DFT (r2SCAN) predicts that largely disordered RuZr on amorphous HfO2 with 2 O/nm² between them (remark: a learned potential made the glass) has an electrode work function (WF) after interface cleavage of 3.643 eV and an unrelaxed W_ad of 4.001 J/m².

DFT (r2SCAN) gives GaIn on Al2O3 (remark: a learned potential made the glass) an electrode work function (WF) after interface cleavage of 4.02 eV and an unrelaxed W_ad of 0.545 J/m².

DFT (r2SCAN) gives crystalline Pd3Ir on HfO2, with 4.5 O/nm² at the interface (remark: a learned potential made the glass) an electrode work function (WF) after interface cleavage of 6.108 eV and an unrelaxed W_ad of 2.012 J/m².

DFT (r2SCAN) gives largely disordered Be3Hf on ZrO2, with 7 O/nm² at the interface (remark: a learned potential made the glass) an electrode work function (WF) after interface cleavage of 4.030 eV.

DFT (r2SCAN) gives InSn on amorphous HfO2 (remark: a learned potential made the glass) an electrode work function (WF) after interface cleavage of 4.024 eV and an unrelaxed W_ad of 0.474 J/m².

DFT (r2SCAN) predicts that crystalline Ta3Ru on ZrO2, with 4.5 O/nm² at the interface (remark: a learned potential made the glass) has an electrode work function (WF) after interface cleavage of 5.012 eV and an unrelaxed W_ad of 3.214 J/m².

DFT (r2SCAN) gives Ti3Al on Al2O3 (remark: a learned potential made the glass) an electrode work function (WF) after interface cleavage of 3.589 eV and an unrelaxed W_ad of 2.942 J/m².

DFT (r2SCAN) predicts that CuFe on HfO2 (remark: a learned potential made the glass) has an electrode work function (WF) after interface cleavage of 4.223 eV and an unrelaxed W_ad of 1.277 J/m².